Task: estimate the r²SCAN+rVV10 result for RbGdBeSe3 [Cmcm].
Answer: V/N 27.5 Å³/atom

Q: What does Stillinger-Weber (force field) give for rhombohedral CdZn$_{6}$Te$_{7}$ [R3m, #160]?
A: The V/N is 29.1 Å³/atom.

Q: What does DFT (r2SCAN) give for monoclinic Fe$_{2}$Ni$_{8}$Rh [C2/m, #12]?
A: The V/N is 11.1 Å³/atom.

Q: What does DFT (r2SCAN) give for orthorhombic Sr$_{2}$GaSn$_{6}$ [Amm2, #38]?
A: The V/N is 29.7 Å³/atom.

Q: What does DFT (r2SCAN) give for tetragonal Nb$_{4}$VGe$_{3}$ [I4/mcm, #140]?
A: The V/N is 16.0 Å³/atom.

Q: What does PET-OMat-S (machine-learned potential) give for tetragonal LaAg$_{2}$Ga$_{2}$ [I4/mmm, #139]?
A: The V/N is 21.5 Å³/atom.

Q: What does r²SCAN+rVV10 give for rhombohedral BiSbTeSe$_{2}$ [R3m, #160]?
A: The V/N is 30.1 Å³/atom.

Task: estimate the DFT (r2SCAN) result for LuB12 [Fm-3m].
Answer: V/N 7.9 Å³/atom

Task: estimate the PET-OMat-S (machine-learned potential) result for tetragonal La$_{2}$Mn$_{2}$O$_{3}$Se$_{2}$ [I4/mmm, #139].
Answer: V/N 18.5 Å³/atom

Task: estimate the DFT (PBEsol) result for Ti2Ge [I4/mmm].
Answer: V/N 15.7 Å³/atom

Task: estimate the revTPSS result for trigonal InAl$_{3}$Sb$_{2}$P$_{2}$ [P3m1, #156] (+1% uniaxial deformation along [1$\bar{1}$00]).
Answer: V/N 26.3 Å³/atom

Task: estimate the r²SCAN+D3(BJ) result for Na2BaSrBi2 [P-4m2].
Answer: V/N 40.2 Å³/atom